{"formula": "monoclinic KPb2SbCl8", "sg": "P2/m", "case": "121Sb Mössbauer parameters", "xc": "r2SCAN+rVV10", "isomer shift (IS) at the Sb site relative to InSb [mm/s]": -10.59, "Sb quadrupole coupling constant [mm/s]": -0.73, "Sb-site V_zz [×10²¹ V/m²]": 1.66, "antimony electric field gradient (EFG) asymmetry parameter": 0.70}
{"formula": "tetragonal UNpSbN2", "sg": "I4mm", "case": "121Sb Mössbauer parameters", "xc": "r2SCAN", "isomer shift (IS) at the Sb site relative to InSb [mm/s]": 0.38, "Sb quadrupole coupling constant [mm/s]": 5.26, "Sb-site V_zz [×10²¹ V/m²]": -12.0, "antimony electric field gradient (EFG) asymmetry parameter": 0.06}
{"formula": "monoclinic Cs2KSbCl6", "sg": "P21/c", "case": "121Sb Mössbauer parameters", "xc": "r2SCAN+rVV10", "isomer shift (IS) at the Sb site relative to InSb [mm/s]": -10.93, "Sb quadrupole coupling constant [mm/s]": 0.15, "Sb-site V_zz [×10²¹ V/m²]": -0.33, "antimony electric field gradient (EFG) asymmetry parameter": 0.82}
{"formula": "orthorhombic Sr2AlSbTe5", "sg": "Cmc21", "case": "121Sb Mössbauer parameters", "xc": "r2SCAN+rVV10", "isomer shift (IS) at the Sb site relative to InSb [mm/s]": -6.70, "Sb quadrupole coupling constant [mm/s]": 2.85, "Sb-site V_zz [×10²¹ V/m²]": -6.51, "antimony electric field gradient (EFG) asymmetry parameter": 0.15}
{"formula": "tetragonal MgCoSb", "sg": "P4/nmm", "case": "121Sb Mössbauer parameters", "xc": "r2SCAN", "isomer shift (IS) at the Sb site relative to InSb [mm/s]": 1.89, "Sb quadrupole coupling constant [mm/s]": 4.59, "Sb-site V_zz [×10²¹ V/m²]": -10.5, "antimony electric field gradient (EFG) asymmetry parameter": 0.00}
{"formula": "EuYb2SbBr3", "sg": "P4/mmm", "case": "121Sb Mössbauer spectrum", "xc": "r2SCAN+rVV10", "isomer shift (IS) at the Sb site relative to InSb [mm/s]": 1.77, "Sb quadrupole coupling constant [mm/s]": 1.79, "Sb-site V_zz [×10²¹ V/m²]": -4.09, "antimony electric field gradient (EFG) asymmetry parameter": 0.00}
{"formula": "tetragonal SnSbTe2", "sg": "P4/mmm", "case": "121Sb Mössbauer parameters", "xc": "r2SCAN+rVV10", "isomer shift (IS) at the Sb site relative to InSb [mm/s]": -4.58, "Sb quadrupole coupling constant [mm/s]": -0.54}
{"formula": "triclinic HgSb2F12", "sg": "P-1", "case": "121Sb Mössbauer parameters", "xc": "r2SCAN+rVV10", "isomer shift (IS) at the Sb site relative to InSb [mm/s]": 9.74, "Sb quadrupole coupling constant [mm/s]": -1.79, "Sb-site V_zz [×10²¹ V/m²]": 4.08, "antimony electric field gradient (EFG) asymmetry parameter": 0.23}
{"formula": "orthorhombic GaAm2SbO7", "sg": "Imma", "case": "121Sb Mössbauer parameters", "xc": "r2SCAN", "isomer shift (IS) at the Sb site relative to InSb [mm/s]": 7.67, "Sb quadrupole coupling constant [mm/s]": -5.55, "Sb-site V_zz [×10²¹ V/m²]": 12.7, "antimony electric field gradient (EFG) asymmetry parameter": 0.29}
{"formula": "monoclinic TlMnSbSe3", "sg": "P21/m", "case": "121Sb Mössbauer parameters", "xc": "r2SCAN+rVV10", "isomer shift (IS) at the Sb site relative to InSb [mm/s]": -7.30, "Sb quadrupole coupling constant [mm/s]": 3.83, "Sb-site V_zz [×10²¹ V/m²]": -8.74, "antimony electric field gradient (EFG) asymmetry parameter": 0.02}
{"formula": "orthorhombic MgRuSb", "sg": "Pnma", "case": "121Sb Mössbauer parameters", "xc": "r2SCAN", "isomer shift (IS) at the Sb site relative to InSb [mm/s]": 2.28, "Sb quadrupole coupling constant [mm/s]": -7.03, "Sb-site V_zz [×10²¹ V/m²]": 16.0, "antimony electric field gradient (EFG) asymmetry parameter": 0.40}
{"formula": "Ca4SbNSe", "sg": "Cmcm", "case": "121Sb Mössbauer spectrum", "xc": "r2SCAN+rVV10", "isomer shift (IS) at the Sb site relative to InSb [mm/s]": 1.86, "Sb quadrupole coupling constant [mm/s]": 3.38, "Sb-site V_zz [×10²¹ V/m²]": -7.72, "antimony electric field gradient (EFG) asymmetry parameter": 0.20}
{"formula": "orthorhombic MnTiSb2O8", "sg": "Cmmm", "case": "121Sb Mössbauer parameters", "xc": "r2SCAN", "isomer shift (IS) at the Sb site relative to InSb [mm/s]": 7.59, "Sb quadrupole coupling constant [mm/s]": -4.71, "Sb-site V_zz [×10²¹ V/m²]": 10.8, "antimony electric field gradient (EFG) asymmetry parameter": 0.65}
{"formula": "monoclinic RhGeSb", "sg": "P21/c", "case": "121Sb Mössbauer parameters", "xc": "r2SCAN", "isomer shift (IS) at the Sb site relative to InSb [mm/s]": -0.74, "Sb quadrupole coupling constant [mm/s]": 4.75, "Sb-site V_zz [×10²¹ V/m²]": -10.8, "antimony electric field gradient (EFG) asymmetry parameter": 0.62}
{"formula": "Ba2Sr3Sb3", "sg": "P63/mcm", "case": "121Sb Mössbauer spectrum", "xc": "r2SCAN+rVV10", "isomer shift (IS) at the Sb site relative to InSb [mm/s]": 1.16, "Sb quadrupole coupling constant [mm/s]": 2.66, "Sb-site V_zz [×10²¹ V/m²]": 6.07, "antimony electric field gradient (EFG) asymmetry parameter": 0.99}
{"formula": "monoclinic AgSnSbSe3", "sg": "P21/m", "case": "121Sb Mössbauer parameters", "xc": "r2SCAN+rVV10", "isomer shift (IS) at the Sb site relative to InSb [mm/s]": -6.64, "Sb quadrupole coupling constant [mm/s]": 3.09, "Sb-site V_zz [×10²¹ V/m²]": -7.06, "antimony electric field gradient (EFG) asymmetry parameter": 0.21}
{"formula": "CdSbSe2Cl", "sg": "C2/m", "case": "121Sb Mössbauer spectrum", "xc": "r2SCAN+rVV10", "isomer shift (IS) at the Sb site relative to InSb [mm/s]": -6.26, "Sb quadrupole coupling constant [mm/s]": 7.90, "Sb-site V_zz [×10²¹ V/m²]": -18.0, "antimony electric field gradient (EFG) asymmetry parameter": 0.05}
{"formula": "monoclinic IrSbSe", "sg": "P21/c", "case": "121Sb Mössbauer parameters", "xc": "r2SCAN", "isomer shift (IS) at the Sb site relative to InSb [mm/s]": 0.59, "Sb quadrupole coupling constant [mm/s]": -16.52, "Sb-site V_zz [×10²¹ V/m²]": 37.7, "antimony electric field gradient (EFG) asymmetry parameter": 0.10}
{"formula": "orthorhombic KSbClF3", "sg": "Pbca", "case": "121Sb Mössbauer parameters", "xc": "r2SCAN", "isomer shift (IS) at the Sb site relative to InSb [mm/s]": -5.93, "Sb quadrupole coupling constant [mm/s]": 15.33, "Sb-site V_zz [×10²¹ V/m²]": -35.0, "antimony electric field gradient (EFG) asymmetry parameter": 0.07}
{"formula": "monoclinic Cs3Sb2(NO3)3F6", "sg": "C2/c", "case": "121Sb Mössbauer parameters", "xc": "r2SCAN", "isomer shift (IS) at the Sb site relative to InSb [mm/s]": -6.31, "Sb quadrupole coupling constant [mm/s]": 15.27, "Sb-site V_zz [×10²¹ V/m²]": -34.8, "antimony electric field gradient (EFG) asymmetry parameter": 0.04}
{"formula": "monoclinic La6Sb2PTe3", "sg": "C2/m", "case": "121Sb Mössbauer parameters", "xc": "r2SCAN+rVV10", "isomer shift (IS) at the Sb site relative to InSb [mm/s]": 1.18, "Sb quadrupole coupling constant [mm/s]": -0.75, "Sb-site V_zz [×10²¹ V/m²]": 1.71, "antimony electric field gradient (EFG) asymmetry parameter": 0.27}
{"formula": "La2Au4SnSb", "sg": "P-3m1", "case": "121Sb Mössbauer spectrum", "xc": "r2SCAN", "isomer shift (IS) at the Sb site relative to InSb [mm/s]": -0.27, "Sb quadrupole coupling constant [mm/s]": 9.29, "Sb-site V_zz [×10²¹ V/m²]": -21.2, "antimony electric field gradient (EFG) asymmetry parameter": 0.00}
{"formula": "tetragonal Ba4GaSb4", "sg": "P42/nmc", "case": "121Sb Mössbauer parameters", "xc": "r2SCAN+rVV10", "isomer shift (IS) at the Sb site relative to InSb [mm/s]": 0.53, "Sb quadrupole coupling constant [mm/s]": -10.19, "Sb-site V_zz [×10²¹ V/m²]": 23.2, "antimony electric field gradient (EFG) asymmetry parameter": 0.21}
{"formula": "cubic Zr3Pd3Sb4", "sg": "I-43d", "case": "121Sb Mössbauer parameters", "xc": "r2SCAN", "isomer shift (IS) at the Sb site relative to InSb [mm/s]": 1.19, "Sb quadrupole coupling constant [mm/s]": 5.08, "Sb-site V_zz [×10²¹ V/m²]": -11.6, "antimony electric field gradient (EFG) asymmetry parameter": 0.00}